Calculated properties

formula & space group & system & method & result \\
\hline
Rb$_{2}$Al$_{2}$SnSi & P4mm, No. 99 & - & r²SCAN & number of electrons in occupied 4p states per Rb atom 6.0; centre of gravity of the occupied Rb 4p states with respect to the Fermi energy -12.72 eV; number of electrons in occupied 3p states per Al atom 1.9; centre of gravity of the occupied Al 3p states with respect to the Fermi energy -4.06 eV; number of electrons in occupied 5s states per Sn atom 1.4; centre of gravity of the occupied Sn 5s states with respect to the Fermi energy -6.87 eV \\
Mg$_{4}$IrPdIn$_{2}$ & P$\bar{6}$m2, No. 187 & - & r²SCAN & EFG V$_{zz}$ (Pd) 1.84 ×10²¹ V/m²; η of the EFG at Pd 0.00; magnitude of C$_{Q}$(Pd) 29.4 MHz; highest Pd NQR frequency 8.81 MHz \\
Cu$_{2}$HgGeS$_{2}$Te$_{2}$ & C2, No. 5 & -1% (010) biaxial strain & PET-OMat-S (machine-learned potential) & frequency of the lowest Γ-point optical mode (negative values denote imaginary frequencies) 37.08 1/cm \\
RbKSnO3 & C2/c & - & r²SCAN & m*$_{h}$,∥c 1.7 mₑ; hole effective mass along a* 22 mₑ; hole effective mass along the b axis 34 mₑ \\
1T-hafnium ditelluride & - & - & r2SCAN+rVV10 & average linear thermal expansion coefficient at 300 K 14.4 10⁻⁶/K; average linear CTE (300–1000 K) 14.2 10⁻⁶/K; full-QHA average linear expansion coefficient α at 300 K 16.0 10⁻⁶/K; electronic contribution to the thermal expansion coefficient -0.4 10⁻⁶/K; average Gruneisen parameter at 300 K 0.80; thermal pressure coefficient γ$_{V}$ at 300 K 1.0 MPa/K \\
YAg$_{3}$Zn$_{2}$ & P6$_{3}$/mmc, No. 194 & - & r²SCAN & mean Bader atomic volume of yttrium 16.2 Å^3; mean Bader atomic volume of silver 20.5 Å^3; mean Bader atomic volume of zinc 17.1 Å^3 \\
MoAl$_{5}$ & P6$_{3}$22, No. 182 & - & r²SCAN & NN Al–Al separation 2.74 Å; closest Mo–Al contact distance 2.74 Å \\
Y3Mg2VS8 & R-3m & at 300 K & r²SCAN & frequency at which the normalised accumulated lattice thermal conductivity reaches 50% 44 1/cm; frequency at which the normalised accumulated lattice thermal conductivity reaches 90% 104 1/cm \\